{"formula": "LaYZnAl3", "sg": "R3m", "case": "spin-orbit: if heavy", "xc": "phonons alone in r2SCAN, at 300 K", "phonon-limited electrical resistivity at room temperature (r2SCAN, including any spin-orbit correction) [μΩ-cm]": 40.41, "electron MFP at room temperature (r²SCAN, incl. SOC correction if any) [nm]": 4.8}
{"formula": "rock-salt ThP", "case": "spin-orbit: if heavy", "xc": "the Boltzmann equation for a metal (on r2SCAN's electron-phonon coupling, with PBEsol's spin-orbit correction)", "phonon-limited electrical resistivity at room temperature (r2SCAN, including any spin-orbit correction) [μΩ-cm]": 14.79, "r2SCAN electron-phonon resistivity at room temperature in the lowest-resistivity direction, including any SOC correction [μΩ-cm]": 14.79, "resistivity anisotropy ρ_max/ρ_min (r2SCAN, with any spin-orbit correction)": 1.00, "electron MFP at room temperature (r²SCAN, incl. SOC correction if any) [nm]": 8.3, "electron transport relaxation time τ_tr at room temperature (Drude model, r2SCAN, incl. any SOC correction) [fs]": 10.4, "300 K nanowire resistivity for a square cross section 8 nm on a side [μΩ-cm]": 24.4}